[r²SCAN] In₂Ga₆Sn in P3̄m1: volume = 21.5 Å³/atom